Q: What does r2SCAN give for amorphous Ni70W30 (at.%) (remark: a learned potential made the glass; some cells are partly ordered)?
A: The electrical resistivity at 300 K from the Kubo-Greenwood formula is 139 μΩ·cm.

Task: estimate the r2SCAN result for amorphous Mo49Al22Si29 (remark: a learned potential made the glass).
Answer: electrical resistivity at 300 K from the Kubo-Greenwood formula 215 μΩ·cm